[r2SCAN] NbW8 in I4/mmm, -1.5% isotropic strain within the (001) plane: lattice parameter along the a axis = 9.414 Å, unit cell dimension c = 3.221 Å, density = 18.19 g cm⁻³, mean nearest-neighbor separation = 2.724 Å, smallest first-neighbour distance of tungsten = 2.706 Å, longest center-to-vertex distance in the W coordination polyhedron = 2.759 Å
[r2SCAN] skutterudite LaRu4Sb12: imaginary part of the interband dielectric function at 3 eV = 24, imaginary part of the interband dielectric function at 5 eV = 11
[r2SCAN+SOC] La2Te2S in Cmc2_1, n-type conduction: peak τ-scaled power factor σS²/τ at 300 K = 3.5 ×10¹⁰ W/(m K² s), peak τ-scaled power factor σS²/τ at 600 K = 8.9 ×10¹⁰ W/(m K² s), peak τ-scaled power factor σS²/τ at 900 K = 14 ×10¹⁰ W/(m K² s)
[r2SCAN] ordered AlP0.8Sb0.2 in I-4m2: density = 2.857 g cm⁻³, mean nearest-neighbor separation = 2.413 Å, lattice parameter along the a axis = 3.971 Å, unit cell dimension c = 28.05 Å, average nearest-neighbor distance at the 4-coordinate Al site = 2.433 Å
[r2SCAN] Ca2Mg2As2O in I4/mmm, at 600 K: lattice thermal conductivity along the a axis within a single 100 nm grain = 3.7 W/m·K, κL along b in a single 100 nm grain = 3.7 W/m·K, κL along c in a single 100 nm grain = 1.8 W/m·K
[r2SCAN] La3Cu3Au2 in Cmcm: width of the hyperbolic region = 0.00 eV, average imaginary part of the interband relative permittivity (800–2500 nm) = 50
[r2SCAN] BaTa6O16 in Amm2, neutral V_O defect, 4d position, fractional coordinates 0, 0.19, 0.58, O-rich chemical potential: formation energy E_f = 5.46 eV
[PBEsol] CaZr2MoIn2 in P4/mmm: net spin moment = 0.00 μB per atom
[PBEsol] BeZn4S3Te2 in R3m, +1% isotropic strain within the (10-10) plane (remark: without LO-TO splitting): maximum zone-center phonon frequency (no LO-TO splitting) = 495 cm-1
[r2SCAN+rVV10] monoclinic ScAl3N4 (010) [wurtzite (11-20)] on a cubic GaAs (110) substrate: work of separation per unit area = 1.08 J m-2, shortest interfacial contact distance = 1.91 Å, interfacial dipole energy = -1.31 eV
[r2SCAN+rVV10] Cs2CrTiS4 in Fddd: fully spin-polarised energy range at the top of the valence band = 1.68 eV, spin splitting between the conduction band edges = 0.43 eV
[r2SCAN] ScMg5Cu6 in Cmmm: reflectivity at 450 nm = 68 %, reflectivity at 550 nm = 75 %, reflectivity at 633 nm = 76 %, reflectivity at 650 nm = 76 %
[r2SCAN] Sc2ZnSn2 in P4/mbm: N(EF) with SOC = 0.37 per eV per atom
[HSE06] MgNb2O6 (magnesium niobate) in Pbcn, Cl_O defect, 8d site (0.08, 0.12, 0.59) (remark: further charges may be stable): emission bandwidth at 300 K for hole capture by a center of charge 0 = 0.70 eV
[PET-OMAD-S (machine-learned potential)] Pb3HgSe4 in P4/mmm: V/N = 27.1 Å^3/atom
[r2SCAN] PrAgAs2 in Pnma (remark: 4f moments left out): net spin moment = 0.00 μB per atom
[r2SCAN] Ta5Ge in Cmmm: density = 15.48 g cm⁻³, mean nearest-neighbor separation = 2.800 Å, lattice parameter along the a axis = 4.492 Å, b-axis length = 13.46 Å, unit cell dimension c = 3.467 Å, average nearest-neighbor distance at the 14-coordinate Ge site = 3.005 Å
[r2SCAN+U+rVV10] Rb2WCl6 in C2/m, (001) surface, ending in RbCl3 over W: outward relaxation of surface Cl atoms relative to the slab center = 0.01 Å, outward relaxation of surface Rb atoms relative to the slab center = -0.19 Å
[r2SCAN+rVV10] CsP7 in Pbcm, (100) surface, ending in P over 2 P: outward relaxation of surface P atoms relative to the slab center = 0.06 Å
[r2SCAN] Ta2MnNi9 in P4/mmm: ħω_p = 2.03 eV, Fermi velocity vF (rms) = 3.60 ×10⁵ m/s, interconnect figure of merit ρλ = 54.7 ×10⁻¹⁶ Ω m², lowest free-carrier plasma energy = 1.49 eV, max. plasma freq. = 2.25 eV, ρ0λ along the best axis = 43.1 ×10⁻¹⁶ Ω m²
[r2SCAN] MgNb2Pd9 in P4/mmm: modulus of the niobium nuclear quadrupole coupling e²Qq/h = 8.65 MHz, highest pure quadrupole resonance frequency of niobium = 1.44 MHz
[r2SCAN] Ba3Pt7B2 in R-3m: G-modulus = 49.3 GPa, elastic modulus = 130 GPa, negative ratio of transverse to axial strain = 0.32, density = 13.4 g cm⁻³, bulk modulus B = 123 GPa, universal anisotropy index (5G_V/GR + KV/KR − 6) = 0.38
[LDA] ZrCdNAs in R-3m, at the lattice parameters of ThCdNAs: electronic density of states near the Fermi level (within about 0.2 eV) = 0.167 states/eV per atom
[r2SCAN] UCuPO in P4/nmm: mh (∥ ab) = 1.2 m_0
[HSE06] Al4AsS3 in I4/mmm, +3.6% [001] uniaxial strain: lowest ω_opt(Γ) (< 0 if imaginary) = -128.4 cm-1
[r2SCAN+rVV10] amorphous Hf50Al25La25 oxynitride with 11% N (remark: a learned potential made the glass): Cahill-Pohl lower limit to the thermal conductivity at 300 K = 0.89 W/m·K, κ_min (Cahill-Pohl, high-T limit) = 0.99 W/m·K, longitudinal elastic wave speed = 4.90 km/s, transverse sound velocity = 2.53 km/s
[r2SCAN with HSE06 band edges] AlHf on amorphous ZrO2 (remark: a learned potential made the glass; doubtful): φBp = 4.13 eV
[r2SCAN] La5Cu4GaAl15 in I4mm: lanthanum 5d occupation number per atom = 2.4, DOS-weighted average of E − EF over occupied La 5d states = -2.25 eV, lanthanum 4f occupation number per atom = 0.1, DOS-weighted average of E − EF over occupied La 4f states = -1.71 eV, copper 3d occupation number per atom = 9.7, DOS-weighted average of E − EF over occupied Cu 3d states = -3.67 eV
[HSE06] ordered Rb1.5Li0.5AgBi in Pm: theoretical Eg = 1.10 eV
[HSE06] SrAcCu2F8 in I-4: theoretical spin-resolved band gap (one channel) = 5.78 eV
[LDA] BaIrF6 in R-3m: electronic density of states near the Fermi level (within about 0.2 eV) = 0.940 states/eV per atom, near-EF spin polarization = -94.08 %, maximum site-projected spin moment = 0.676 μB, G_Hill = 29.84 GPa, E_VRH = 81.08 GPa, single-crystal elastic constant C11 = 150.9 GPa
[r2SCAN+rVV10] KICl4 (potassium tetrachloroiodate) in I4/mcm: EFG tensor eigenvalue Vzz for K = 0.63 ×10²¹ V/m², K-site field-gradient asymmetry parameter = 0.00, modulus of the potassium nuclear quadrupole coupling e²Qq/h = 0.921 MHz, highest pure quadrupole resonance frequency of potassium = 0.460 MHz, EFG tensor eigenvalue Vzz for I = -183 ×10²¹ V/m², I-site field-gradient asymmetry parameter = 0.00